Ag2InAlTe4 (I-4)
functional: r2SCAN+rVV10
E(VB) − E(VB−1): 0.03 eV

Na3Er2SbTe6 (C2/m)
functional: r2SCAN+rVV10
E(VB) − E(VB−1): 0.17 eV